Calculated properties

Task: estimate the r2SCAN result for YNi9Zn2 (space group R-3m).
Answer: magnetization M 0.30 μB per atom

Q: What does r2SCAN give for orthorhombic Pd4Te (space group Fdd2)?
A: The magnetization M is 0.00 μB per atom.

Q: What does r²SCAN+rVV10 give for monoclinic KUSe4 (space group C2/m)?
A: The magnetization M is 0.00 μB per atom.

Q: What does r²SCAN+rVV10 give for triclinic MgNi5As4 (space group P-1)?
A: The magnetization M is 0.00 μB per atom.

Q: What does r2SCAN give for triclinic Mo3S4 (space group P-1)?
A: The magnetization M is 0.00 μB per atom.

Q: What does r2SCAN give for tetragonal SrIr2Al9 (space group I41/amd)?
A: The magnetization M is 0.00 μB per atom.

Task: estimate the r2SCAN result for rhombohedral Rb3KAu3Br (space group R-3m).
Answer: magnetization M 0.00 μB per atom

Task: estimate the r2SCAN result for Bi2RuNiO6 (space group P4/mmm).
Answer: magnetization M 0.38 μB per atom

Task: estimate the optB88-vdW result for orthorhombic LaNi12B6 (space group Cmc21).
Answer: magnetization M 0.00 μB per atom

Q: What does revPBE give for tetragonal Na2MnGe2Se6 (space group I4/mcm) (remark: in its own antiferromagnetic order)?
A: The magnetization M is 0.00 μB per atom.

Task: estimate the r2SCAN result for rhombohedral Fe2Co2Ge (space group R-3m).
Answer: magnetization M 1.72 μB per atom

Task: estimate the r2SCAN result for monoclinic TiCrC2 (space group P21/m) (remark: the magnetic order is undecided).
Answer: magnetization M 0.00 μB per atom

Q: What does r²SCAN+U give for monoclinic Mn2FeRe2F15 (space group Cc)?
A: The magnetization M is 0.00 μB per atom.

Task: estimate the r2SCAN result for monoclinic Nb2S3 (space group P21/m) (remark: the magnetic order is undecided).
Answer: magnetization M 0.03 μB per atom

Q: What does r²SCAN+rVV10 give for CeP (space group Fm-3m) (remark: the magnetic order is undecided)?
A: The magnetization M is 0.44 μB per atom.

Q: What does r²SCAN+rVV10 give for rhombohedral CeAg3Cl8 (space group R-3m)?
A: The magnetization M is 0.08 μB per atom.

Q: What does PBEsol give for rhombohedral MnTeS2 (space group R-3m) (under biaxial strain of +1% in the (0001) plane)?
A: The magnetization M is 0.51 μB per atom.

Q: What does r2SCAN give for hexagonal CsCa2 (space group P63/mmc) (remark: the magnetic order is undecided)?
A: The magnetization M is 0.00 μB per atom.

Q: What does r2SCAN give for LaFeNiP2 (space group I-4m2)?
A: The magnetization M is 0.00 μB per atom.

Task: estimate the rMS-RPBEl result for Ir12Co2Ni (space group I4/m) (+0.8% biaxial strain in the (001) plane).
Answer: magnetization M 0.32 μB per atom

Task: estimate the r2SCAN result for cubic Ba13Ta16O48 (space group Fm-3m).
Answer: magnetization M 0.00 μB per atom

Q: What does r²SCAN+U give for monoclinic NaFe4B2N2F10 (space group P21)?
A: The magnetization M is 0.00 μB per atom.

Task: estimate the r2SCAN result for monoclinic Cs2Pu3RuO12 (space group C2/m).
Answer: magnetization M 0.56 μB per atom

Task: estimate the GAM result for Sr2LaRuO6 (space group R-3) (remark: not the ground state).
Answer: magnetization M 0.30 μB per atom

Q: What does r²SCAN+U give for orthorhombic MnIrO4 (space group Pnc2)?
A: The magnetization M is 0.34 μB per atom.

Q: What does r2SCAN give for LiMg2Ag2 (space group Cmcm)?
A: The magnetization M is 0.00 μB per atom.

Q: What does r2SCAN give for orthorhombic LaCrC2 (space group Amm2)?
A: The magnetization M is 0.00 μB per atom.

Q: What does r²SCAN+U give for cubic Pb2MnWO6 (space group Fm-3m)?
A: The magnetization M is 0.00 μB per atom.

Task: estimate the r²SCAN+U result for triclinic PuVO3 (space group P-1).
Answer: magnetization M 0.00 μB per atom

Q: What does r²SCAN+rVV10 give for hexagonal K2HgCdSb2 (space group P-6m2)?
A: The magnetization M is 0.00 μB per atom.

Task: estimate the r2SCAN result for monoclinic GdInO2 (space group C2/c).
Answer: magnetization M 0.00 μB per atom

Q: What does rev-vdW-DF2 give for monoclinic TeSe4 (space group Cc)?
A: The magnetization M is 0.00 μB per atom.